First-principles data

Task: estimate the r²SCAN+rVV10 result for Cu2InAlTe4 (space group I-4, No. 82) (at a temperature of 300 K).
Answer: a-axis κ_ph within one 100 nm crystallite 3.7 W/m·K, single-grain lattice thermal conductivity κ_l (b axis, 100 nm grain) 3.7 W/m·K and κ_L ∥ c (within one 100 nm grain) 3.0 W/m·K

Q: What does r²SCAN give for Si(SeO3)2 (space group P2_1/c, No. 14) (at a temperature of 300 K)?
A: The a-axis κ_ph within one 100 nm crystallite is 11 W/m·K, the single-grain lattice thermal conductivity κ_l (b axis, 100 nm grain) is 5.0 W/m·K and the κ_L ∥ c (within one 100 nm grain) is 8.1 W/m·K.

Q: What does r²SCAN+U give for VSb2O5 (space group Pnma) (at 300 K)?
A: The a-axis κ_ph within one 100 nm crystallite is 4.0 W/m·K, the single-grain lattice thermal conductivity κ_l (b axis, 100 nm grain) is 1.5 W/m·K and the κ_L ∥ c (within one 100 nm grain) is 0.82 W/m·K.

Q: What does r²SCAN+U give for ZnNiP2O7 (space group P-1) (at 600 K)?
A: The a-axis κ_ph within one 100 nm crystallite is 2.3 W/m·K, the single-grain lattice thermal conductivity κ_l (b axis, 100 nm grain) is 2.2 W/m·K and the κ_L ∥ c (within one 100 nm grain) is 1.6 W/m·K.

Q: What does r²SCAN+rVV10 give for LaAlTe2 (space group Pm, No. 6) (at a temperature of 600 K)?
A: The a-axis κ_ph within one 100 nm crystallite is 2.0 W/m·K, the single-grain lattice thermal conductivity κ_l (b axis, 100 nm grain) is 2.0 W/m·K and the κ_L ∥ c (within one 100 nm grain) is 1.7 W/m·K.

Q: What does r²SCAN+U give for MnNbO4 (space group C2/m, No. 12) (at a temperature of 600 K)?
A: The a-axis κ_ph within one 100 nm crystallite is 3.5 W/m·K, the single-grain lattice thermal conductivity κ_l (b axis, 100 nm grain) is 4.1 W/m·K and the κ_L ∥ c (within one 100 nm grain) is 2.1 W/m·K.

Q: What does r²SCAN+rVV10 give for Cu2HgSnTe2Se2 (space group C2, No. 5) (at a temperature of 300 K)?
A: The a-axis κ_ph within one 100 nm crystallite is 0.91 W/m·K, the single-grain lattice thermal conductivity κ_l (b axis, 100 nm grain) is 1.2 W/m·K and the κ_L ∥ c (within one 100 nm grain) is 1.2 W/m·K.

Task: estimate the r²SCAN+rVV10 result for Cu2MnSnTe2Se2 (space group C2, No. 5) (at a temperature of 300 K).
Answer: a-axis κ_ph within one 100 nm crystallite 2.2 W/m·K, single-grain lattice thermal conductivity κ_l (b axis, 100 nm grain) 2.5 W/m·K and κ_L ∥ c (within one 100 nm grain) 2.5 W/m·K

Task: estimate the r²SCAN+rVV10 result for CuInSiSe4 (space group I-4) (at 300 K).
Answer: a-axis κ_ph within one 100 nm crystallite 2.1 W/m·K, single-grain lattice thermal conductivity κ_l (b axis, 100 nm grain) 2.1 W/m·K and κ_L ∥ c (within one 100 nm grain) 3.1 W/m·K

Q: What does r²SCAN+U give for CsNiPdF5 (space group Imma, No. 74) (at a temperature of 300 K)?
A: The a-axis κ_ph within one 100 nm crystallite is 0.60 W/m·K, the single-grain lattice thermal conductivity κ_l (b axis, 100 nm grain) is 1.3 W/m·K and the κ_L ∥ c (within one 100 nm grain) is 1.2 W/m·K.

Task: estimate the r²SCAN+U result for CeVO4 (space group I41/amd) (at 600 K).
Answer: a-axis κ_ph within one 100 nm crystallite 2.8 W/m·K, single-grain lattice thermal conductivity κ_l (b axis, 100 nm grain) 2.8 W/m·K and κ_L ∥ c (within one 100 nm grain) 4.0 W/m·K

Q: What does r²SCAN give for minium (Pb3O4) (at a temperature of 300 K)?
A: The a-axis κ_ph within one 100 nm crystallite is 1.0 W/m·K, the single-grain lattice thermal conductivity κ_l (b axis, 100 nm grain) is 1.0 W/m·K and the κ_L ∥ c (within one 100 nm grain) is 1.8 W/m·K.

Task: estimate the r²SCAN+U result for FeGaTeO6 (space group P-31c) (at 300 K).
Answer: a-axis κ_ph within one 100 nm crystallite 6.2 W/m·K, single-grain lattice thermal conductivity κ_l (b axis, 100 nm grain) 6.2 W/m·K and κ_L ∥ c (within one 100 nm grain) 5.5 W/m·K

Q: What does r²SCAN give for ZnGeO3 (space group C2/c) (at 300 K)?
A: The a-axis κ_ph within one 100 nm crystallite is 2.6 W/m·K, the single-grain lattice thermal conductivity κ_l (b axis, 100 nm grain) is 2.2 W/m·K and the κ_L ∥ c (within one 100 nm grain) is 3.9 W/m·K.

Q: What does r²SCAN give for γ-Li3PS4 (at a temperature of 300 K)?
A: The a-axis κ_ph within one 100 nm crystallite is 2.9 W/m·K, the single-grain lattice thermal conductivity κ_l (b axis, 100 nm grain) is 2.2 W/m·K and the κ_L ∥ c (within one 100 nm grain) is 3.6 W/m·K.

Task: estimate the r²SCAN result for SrAl2S4 (space group Fddd) (at 300 K).
Answer: a-axis κ_ph within one 100 nm crystallite 2.6 W/m·K, single-grain lattice thermal conductivity κ_l (b axis, 100 nm grain) 2.3 W/m·K and κ_L ∥ c (within one 100 nm grain) 1.1 W/m·K

Q: What does r²SCAN+rVV10 give for AgCuGa2Te2Se2 (space group C2, No. 5) (at a temperature of 300 K)?
A: The a-axis κ_ph within one 100 nm crystallite is 1.3 W/m·K, the single-grain lattice thermal conductivity κ_l (b axis, 100 nm grain) is 1.1 W/m·K and the κ_L ∥ c (within one 100 nm grain) is 1.4 W/m·K.

Task: estimate the r²SCAN result for KPr(SO4)2 (space group P-1, No. 2) (at a temperature of 300 K).
Answer: a-axis κ_ph within one 100 nm crystallite 1.1 W/m·K, single-grain lattice thermal conductivity κ_l (b axis, 100 nm grain) 1.1 W/m·K and κ_L ∥ c (within one 100 nm grain) 0.90 W/m·K

Q: What does r²SCAN give for MgRuO4 (space group P2/c, No. 13) (at a temperature of 300 K)?
A: The a-axis κ_ph within one 100 nm crystallite is 4.6 W/m·K, the single-grain lattice thermal conductivity κ_l (b axis, 100 nm grain) is 3.9 W/m·K and the κ_L ∥ c (within one 100 nm grain) is 9.9 W/m·K.

Q: What does r²SCAN give for Sn3O4 (space group P4_2/mbc, No. 135) (at a temperature of 300 K)?
A: The a-axis κ_ph within one 100 nm crystallite is 2.8 W/m·K, the single-grain lattice thermal conductivity κ_l (b axis, 100 nm grain) is 2.8 W/m·K and the κ_L ∥ c (within one 100 nm grain) is 6.0 W/m·K.

Q: What does r²SCAN give for AgZnInF6 (space group P-31c) (at 300 K)?
A: The a-axis κ_ph within one 100 nm crystallite is 1.4 W/m·K, the single-grain lattice thermal conductivity κ_l (b axis, 100 nm grain) is 1.4 W/m·K and the κ_L ∥ c (within one 100 nm grain) is 0.82 W/m·K.

Task: estimate the r²SCAN result for Sr2Bi2O5 (space group P2_1/m, No. 11) (at a temperature of 600 K).
Answer: a-axis κ_ph within one 100 nm crystallite 0.97 W/m·K, single-grain lattice thermal conductivity κ_l (b axis, 100 nm grain) 1.5 W/m·K and κ_L ∥ c (within one 100 nm grain) 1.6 W/m·K

Task: estimate the r²SCAN+U result for Rb2NiF4 (space group I4/mmm, No. 139) (at a temperature of 300 K).
Answer: a-axis κ_ph within one 100 nm crystallite 2.6 W/m·K, single-grain lattice thermal conductivity κ_l (b axis, 100 nm grain) 2.6 W/m·K and κ_L ∥ c (within one 100 nm grain) 1.1 W/m·K

Task: estimate the r²SCAN result for SrTa2O6 (space group P4/mmm, No. 123) (at a temperature of 600 K).
Answer: a-axis κ_ph within one 100 nm crystallite 4.4 W/m·K, single-grain lattice thermal conductivity κ_l (b axis, 100 nm grain) 4.4 W/m·K and κ_L ∥ c (within one 100 nm grain) 3.0 W/m·K

Q: What does r²SCAN give for Sc2Se2S (space group Immm, No. 71) (at a temperature of 600 K)?
A: The a-axis κ_ph within one 100 nm crystallite is 4.0 W/m·K, the single-grain lattice thermal conductivity κ_l (b axis, 100 nm grain) is 3.7 W/m·K and the κ_L ∥ c (within one 100 nm grain) is 1.6 W/m·K.

Q: What does r²SCAN give for CuPt2S4 (space group P2/m) (at 300 K)?
A: The a-axis κ_ph within one 100 nm crystallite is 5.2 W/m·K, the single-grain lattice thermal conductivity κ_l (b axis, 100 nm grain) is 5.0 W/m·K and the κ_L ∥ c (within one 100 nm grain) is 3.9 W/m·K.

Task: estimate the r²SCAN+U result for Ba3Mn2O8 (space group R-3m, No. 166) (at a temperature of 300 K).
Answer: a-axis κ_ph within one 100 nm crystallite 0.86 W/m·K, single-grain lattice thermal conductivity κ_l (b axis, 100 nm grain) 0.86 W/m·K and κ_L ∥ c (within one 100 nm grain) 1.0 W/m·K

Task: estimate the r²SCAN+rVV10 result for HoSI (space group Pmmn, No. 59) (at a temperature of 300 K).
Answer: a-axis κ_ph within one 100 nm crystallite 2.8 W/m·K, single-grain lattice thermal conductivity κ_l (b axis, 100 nm grain) 2.5 W/m·K and κ_L ∥ c (within one 100 nm grain) 0.34 W/m·K

Task: estimate the r²SCAN result for Nd3TaO7 (space group C222_1, No. 20) (at a temperature of 600 K).
Answer: a-axis κ_ph within one 100 nm crystallite 1.3 W/m·K, single-grain lattice thermal conductivity κ_l (b axis, 100 nm grain) 1.4 W/m·K and κ_L ∥ c (within one 100 nm grain) 2.1 W/m·K

Q: What does r²SCAN+U give for Fe3BO6 (space group Pnma) (at 600 K)?
A: The a-axis κ_ph within one 100 nm crystallite is 2.7 W/m·K, the single-grain lattice thermal conductivity κ_l (b axis, 100 nm grain) is 3.2 W/m·K and the κ_L ∥ c (within one 100 nm grain) is 3.1 W/m·K.

Task: estimate the r²SCAN result for MnInCrS4 (space group Imma, No. 74) (at a temperature of 600 K).
Answer: a-axis κ_ph within one 100 nm crystallite 2.7 W/m·K, single-grain lattice thermal conductivity κ_l (b axis, 100 nm grain) 2.3 W/m·K and κ_L ∥ c (within one 100 nm grain) 2.2 W/m·K